Computed values

Mg2PN3 in Cmc21 was studied in evGW0 from PBE, where its smallest direct gap from eigenvalue self-consistent GW0 equals 6.55 eV.
Within evGW0 from PBE, NaCl-type BaO is found to have a smallest direct gap from eigenvalue self-consistent GW0 of 3.95 eV. When it is measured, the smallest direct gap is 3.98 eV (NaCl type, single crystal, 2 K, direct gap at X point).
Sr2AlVO6 in Fm-3m was studied in evGW0 from r2SCAN, where its smallest direct gap from eigenvalue self-consistent GW0 equals 3.29 eV.